DFT results

Formula  Space group  Method  Result
TiTaWGa  F-43m  r2SCAN meta-GGA  unit cell volume 258.7 Å³; number of atoms in the cell 16
In2Ga3AlAs5P  P1  DFT-LDA  conventional cell volume 281.3 Å³; number of atoms in the cell 12; volume per atom 23.44 Å³
Ba₂In₂Se₅  Pbca, #61  SCAN  unit cell volume (Z = 8) 2262 Å³
CeAuSb  P63/mmc  r2SCAN meta-GGA  unit cell volume (12 atoms) 317.9 Å³
Y₃Pd₃Ga  C2/m, #12  r2SCAN meta-GGA  cell volume V 598.6 Å³; number of formula units Z 4
GeSi3  C2  DFT (PBE)  unit cell volume 359.2 Å³; number of atoms in the cell 16
Ga4C  R-3m  DFT (PBE)  unit cell volume (hexagonal axes, 45 atoms) 893.1 Å³
Ba₂PdPt₂  C2/c, #15  r2SCAN meta-GGA  cell volume V (Z = 4) 505.4 Å³
NbWRuC  P-6m2, #187  SCAN  unit cell volume (Z = 2) 105.6 Å³; volume per atom 13.20 Å³
InGa₃Sb₂As₂  P3m1, #156  PET-MAD-S 1.6 (machine-learned potential)  unit cell volume 218.2 Å³; number of atoms in the cell 8
Rb₂MgCdF₆  Fm-3m, #225  mBEEF  conventional cell volume 622.5 Å³; number of atoms in the cell 40
PbZnSeTe  P3m1, #156  PBEsol0+SOC  unit cell volume 382.1 Å³; number of atoms in the cell 12
guyanaite (CrO(OH))  Pmn2₁, #31  r²SCAN+U  unit cell volume 62.56 Å³; number of formula units Z 2
In₃GaSbAs₃  R3m, #160  r²SCAN+D3(BJ)-ATM  conventional cell volume (hexagonal axes) 677.9 Å³; number of formula units Z 3
MoRhCu₄  F-43m, #216  SCAN  unit cell volume (24 atoms) 294.8 Å³; volume per atom 12.28 Å³
Na4SiGeO6  Cm  DFT (PBEsol)  volume of the conventional unit cell 322.0 Å³; number of formula units Z 2
Zr₅N₂  C2/c, #15  r2SCAN meta-GGA  unit cell volume (Z = 4) 485.8 Å³; volume per atom 17.35 Å³
KSO₄  P-1, #2  BEEF-vdW  cell volume V (Z = 2) 195.5 Å³
face-centered cubic Ti  -  r2SCAN meta-GGA  cell volume V (4 atoms) 69.45 Å³; volume per atom 17.36 Å³
MnAl₂Te₄  I-42m, #121  r²SCAN+rVV10  cell volume V 436.9 Å³; number of atoms in the cell 14; volume per atom 31.21 Å³
Li₅SbO₅  C2/m, #12  r2SCAN meta-GGA  conventional cell volume (Z = 2) 211.6 Å³
ZnGaSnSb₃  I4mm, #107  r²SCAN+rVV10  volume of the conventional unit cell 297.1 Å³; number of formula units Z 2
Ag₂SeBr₆  Fm-3m, #225  PET-OMAD-S (machine-learned potential)  cell volume V 967.6 Å³; number of atoms in the cell 36
Li₂Be(CN₂)₂  P4₂/nnm, #134  HSE06 hybrid DFT  unit cell volume (Z = 2) 216.5 Å³
Ca₂Cu₄GeAs₃  P-4m2, #115  r2SCAN meta-GGA  volume of the unit cell (10 atoms) 174.2 Å³
WSSe  P3m1, #156  PBE+D3(BJ)  volume of the unit cell 223.1 Å³; number of atoms in the cell 12
Li2TiOS2  P21/c  r2SCAN meta-GGA  volume of the unit cell 405.6 Å³; number of atoms in the cell 24; volume per atom 16.90 Å³
Cr₃Mo₃Ge₂  R32, #155  DFT (PBEsol)  unit cell volume (hexagonal axes) 318.6 Å³; number of formula units Z 3
Si₃Ge₃N₈  Pm, #6  DFT (PBEsol)  unit cell volume 159.5 Å³; number of formula units Z 1; volume per atom 11.39 Å³
L12 Pd3Sn  Pm-3m  revPBE  cell volume V (Z = 1) 67.77 Å³
SnSiO4  Pmmm  DFT (PBEsol)  conventional cell volume (12 atoms) 121.8 Å³
rutile-type NiF₂  -  optB86b-vdW  unit-cell volume (6 atoms) 66.96 Å³